YIn(BO3)2 [R-3, rhombohedral] by r2SCAN meta-GGA → volume of the unit cell (hexagonal axes) 335.4 Å³, number of formula units Z 3
AuGaS2 [Ibam] by r2SCAN+D3(BJ) → unit cell volume 343.7 Å³, number of formula units Z 4, volume per atom 21.48 Å³